Crystal  Space group  Functional  Formation energy [eV/atom]
SnIrNp  #38  DFT (r2SCAN)  -0.76
Heusler SnMnPd2  -  DFT (r2SCAN)  -0.53
La4SnCBi  Cmcm  DFT (r2SCAN)  -0.77
Ga2RbKF6  #1  DFT (r2SCAN)  -2.80
W2IrRu  P4/mmm  DFT (r2SCAN)  -0.10
Fe2LaCaGe4  #1  DFT (r2SCAN)  -0.43
NiTiZr4  #124  DFT (r2SCAN)  -0.04
AlGa2Pt5  #55  DFT (r2SCAN)  -0.71
NiZnMg30O32  #123  r2SCAN+U  -2.95
Pd7Sr2  #166  DFT (r2SCAN)  -0.49
Nb4TiCN4  #156  MACE-MPA-0 (machine-learned potential)  -0.95
AgRh2Sc  #123  DFT (r2SCAN)  -0.46